First-principles data

BFO3Pb2 in P63/m, no. 176
functional: r²SCAN
high-frequency relative permittivity: 3.95
ε_ionic: 14.6
optical index n: 1.99
Δn: 0.116
R (below E_g): 0.109
electronic part of the polarisability (α_el): 13.3 Å³ per formula unit

AgO2Pd in P2/m, no. 10
functional: HSE06
high-frequency relative permittivity: 8.30
optical index n: 2.88
Δn: 0.400
R (below E_g): 0.235
electronic part of the polarisability (α_el): 8.93 Å³ per formula unit

AgCrP2S6 in P2/c, no. 13
functional: r2SCAN+rVV10 and PBEsol+U
high-frequency relative permittivity: 8.59
ε_ionic: 3.14
optical index n: 2.93
Δn: 0.961
R (below E_g): 0.241
electronic part of the polarisability (α_el): 34.7 Å³ per formula unit

beta-B4HgO7
functional: HSE06
high-frequency relative permittivity: 3.66
optical index n: 1.91
Δn: 0.017
R (below E_g): 0.098
electronic part of the polarisability (α_el): 11.0 Å³ per formula unit

α-CoO4S
functional: r2SCAN+U and HSE06
high-frequency relative permittivity: 2.91
ε_ionic: 4.39
optical index n: 1.71
Δn: 0.027
R (below E_g): 0.068
electronic part of the polarisability (α_el): 6.23 Å³ per formula unit

CoDy2O14S2Te2 in P-1, no. 2
functional: r2SCAN+U and HSE06
high-frequency relative permittivity: 3.19
ε_ionic: 5.30
optical index n: 1.78
Δn: 0.101
R (below E_g): 0.079
electronic part of the polarisability (α_el): 28.7 Å³ per formula unit

Ca3Hf2N6Zr in C2/m, no. 12
functional: r²SCAN
high-frequency relative permittivity: 8.27
ε_ionic: 58.1
optical index n: 2.88
Δn: 0.279
R (below E_g): 0.234
electronic part of the polarisability (α_el): 26.5 Å³ per formula unit

Mg2NiH4 in C2/c
functional: HSE06
high-frequency relative permittivity: 6.37
optical index n: 2.52
Δn: 0.016
R (below E_g): 0.187
electronic part of the polarisability (α_el): 10.2 Å³ per formula unit

F10Se2Sr in C2/c, no. 15
functional: r2SCAN and r2SCAN+rVV10
high-frequency relative permittivity: 2.51
ε_ionic: 5.59
optical index n: 1.58
Δn: 0.107
R (below E_g): 0.051
electronic part of the polarisability (α_el): 13.5 Å³ per formula unit

K2CoWO2(PO4)2 in P41212
functional: HSE06
high-frequency relative permittivity: 2.86
optical index n: 1.69
Δn: 0.040
R (below E_g): 0.066
electronic part of the polarisability (α_el): 20.9 Å³ per formula unit

O4RhScZn in Imma, no. 74
functional: HSE06
high-frequency relative permittivity: 4.71
optical index n: 2.17
Δn: 0.137
R (below E_g): 0.136
electronic part of the polarisability (α_el): 10.5 Å³ per formula unit

MnNbMoO6 in P42nm
functional: HSE06
high-frequency relative permittivity: 6.64
optical index n: 2.58
Δn: 0.133
R (below E_g): 0.194
electronic part of the polarisability (α_el): 16.2 Å³ per formula unit